Simulation summary

at 0 K, the Pockels tensor predicts that P4O7S in #2 has a largest linear electro-optic coefficient at constant strain of 0.00 pm/V, a best-direction ratio of clamped n³r to the dielectric constant along the field of 0.00 pm/V and a largest n³r at constant strain of 0.00 pm/V.